{"compound": "Zr8C4O3", "space_group": "C2/m, no. 12", "method": "r2SCAN", "ε1 at 633 nm": -6.7, "imaginary part of the dielectric function at 633 nm": 19}
{"compound": "SrCaLa2Co", "space_group": "P4/mmm", "method": "r2SCAN", "ε1 at 633 nm": -0.62, "imaginary part of the dielectric function at 633 nm": 16}
{"compound": "PuOs2", "space_group": "Fd-3m, no. 227", "method": "r2SCAN", "ε1 at 633 nm": -15, "imaginary part of the dielectric function at 633 nm": 37}
{"compound": "Pd8Ge2Te", "space_group": "C2/m, no. 12", "method": "r2SCAN", "ε1 at 633 nm": -4.7, "imaginary part of the dielectric function at 633 nm": 18}
{"compound": "famatinite-type Cu3SbSe4", "method": "r2SCAN", "ε1 at 633 nm": 7.2, "imaginary part of the dielectric function at 633 nm": 7.3}
{"compound": "IrGaGe", "space_group": "F-43m, no. 216", "method": "r2SCAN", "ε1 at 633 nm": -5.2, "imaginary part of the dielectric function at 633 nm": 7.6}
{"compound": "Pd5AgSb", "space_group": "P4/mmm", "method": "r2SCAN", "ε1 at 633 nm": -6.2, "imaginary part of the dielectric function at 633 nm": 17}
{"compound": "SrCaGa2Si2", "space_group": "P6_3/mmc, no. 194", "method": "r2SCAN", "ε1 at 633 nm": 12, "imaginary part of the dielectric function at 633 nm": 5.4}
{"compound": "CaHfCu2", "space_group": "P4/mmm, no. 123", "method": "r2SCAN", "ε1 at 633 nm": -0.54, "imaginary part of the dielectric function at 633 nm": 13}
{"compound": "HfNi4Zn", "space_group": "F-43m, no. 216", "method": "r2SCAN", "ε1 at 633 nm": -7.6, "imaginary part of the dielectric function at 633 nm": 17}
{"compound": "CaYRu2Si2", "space_group": "P4mm", "method": "r2SCAN", "ε1 at 633 nm": 4.7, "imaginary part of the dielectric function at 633 nm": 17}
{"compound": "MgNiPd2", "space_group": "P4/mmm", "method": "r2SCAN", "ε1 at 633 nm": -11, "imaginary part of the dielectric function at 633 nm": 17}
{"compound": "CaYIn2", "space_group": "P4/mmm, no. 123", "method": "r2SCAN", "ε1 at 633 nm": -1.4, "imaginary part of the dielectric function at 633 nm": 27}
{"compound": "ScPd3Ga2", "space_group": "P6_3/mmc, no. 194", "method": "r2SCAN", "ε1 at 633 nm": -2.7, "imaginary part of the dielectric function at 633 nm": 7.9}
{"compound": "Y4Bi2TeSe", "space_group": "P2/m, no. 10", "method": "r2SCAN+rVV10", "ε1 at 633 nm": 6.7, "imaginary part of the dielectric function at 633 nm": 6.7}
{"compound": "Sr2AuGe2Si", "space_group": "Fmmm, no. 69", "method": "r2SCAN", "ε1 at 633 nm": 11, "imaginary part of the dielectric function at 633 nm": 16}
{"compound": "Ho2Al3Ge4", "space_group": "Cmce", "method": "r2SCAN", "ε1 at 633 nm": 0.99, "imaginary part of the dielectric function at 633 nm": 36}
{"compound": "W2IrB2", "space_group": "Immm, no. 71", "method": "r2SCAN", "ε1 at 633 nm": 0.58, "imaginary part of the dielectric function at 633 nm": 30}
{"compound": "Ta2BS", "space_group": "P6_3/mmc, no. 194", "method": "r2SCAN", "ε1 at 633 nm": -2.7, "imaginary part of the dielectric function at 633 nm": 13}
{"compound": "LaYIr2P2O2", "space_group": "P4mm, no. 99", "method": "r2SCAN", "ε1 at 633 nm": 7.7, "imaginary part of the dielectric function at 633 nm": 5.5}
{"compound": "Ti2SeS3", "space_group": "R-3m, no. 166", "method": "r2SCAN+rVV10", "ε1 at 633 nm": 3.1, "imaginary part of the dielectric function at 633 nm": 16}
{"compound": "La4Al", "space_group": "I4/m, no. 87", "method": "r2SCAN", "ε1 at 633 nm": -14, "imaginary part of the dielectric function at 633 nm": 26}
{"compound": "La2PdCu3Al4", "space_group": "P-4m2", "method": "r2SCAN", "ε1 at 633 nm": -5.7, "imaginary part of the dielectric function at 633 nm": 12}
{"compound": "Pt5Cu4Al", "space_group": "P4/mmm, no. 123", "method": "r2SCAN", "ε1 at 633 nm": -9.7, "imaginary part of the dielectric function at 633 nm": 22}
{"compound": "La2AuO4", "space_group": "I4/mmm, no. 139", "method": "r2SCAN", "ε1 at 633 nm": 1.5, "imaginary part of the dielectric function at 633 nm": 0.24}
{"compound": "Sc3Ag3Au2", "space_group": "P-62m, no. 189", "method": "r2SCAN", "ε1 at 633 nm": -7.0, "imaginary part of the dielectric function at 633 nm": 17}
{"compound": "CaMgPtSn", "space_group": "Cmc21", "method": "r2SCAN", "ε1 at 633 nm": 0.47, "imaginary part of the dielectric function at 633 nm": 14}
{"compound": "Y5Pd2Te2", "space_group": "Cmce, no. 64", "method": "r2SCAN+rVV10", "ε1 at 633 nm": -1.5, "imaginary part of the dielectric function at 633 nm": 11}
{"compound": "LiScGe", "space_group": "P-62m, no. 189", "method": "r2SCAN", "ε1 at 633 nm": 9.4, "imaginary part of the dielectric function at 633 nm": 25}
{"compound": "AgAu4Sn", "space_group": "C2/m, no. 12", "method": "r2SCAN", "ε1 at 633 nm": -19, "imaginary part of the dielectric function at 633 nm": 15}
{"compound": "ZrTa", "space_group": "P4/nmm", "method": "r2SCAN", "ε1 at 633 nm": -9.6, "imaginary part of the dielectric function at 633 nm": 14}
{"compound": "Ti3Ni2Cu3", "space_group": "P-62m, no. 189", "method": "r2SCAN", "ε1 at 633 nm": 0.21, "imaginary part of the dielectric function at 633 nm": 22}